Calculated properties

According to r²SCAN, K₂CrPN₄ [I-4] has a shortest P–N bond length of 1.63 Å, a shortest Cr–N bond length of 1.77 Å and a shortest K–N bond length of 2.89 Å.
At the r²SCAN+U+rVV10 level, PuTiI4 [C2/m] shows a saturation magnetic polarisation Js of 0.41 T and a degree of spin polarisation at the Fermi energy of 100 %.
At the r²SCAN level, Ba3Rh2Sn3 [Cmcm] shows a n(Ba 5p) per atom summed over filled states of 6.0, a band center ε_5p − EF of occupied Ba states of -13.81 eV, a n(Rh 4d) per atom summed over filled states of 8.6, a band center ε_4d − EF of occupied Rh states of -1.95 eV, a n(Sn 5s) per atom summed over filled states of 1.6 and a band center ε_5s − EF of occupied Sn states of -7.18 eV.
According to r²SCAN+rVV10, yellow-phase CsSnI₃ [Pnma] has an elastic stiffness constant C44 of 9.7 GPa, an elastic stiffness constant C55 of 7.9 GPa and an elastic stiffness constant C66 of 11.3 GPa.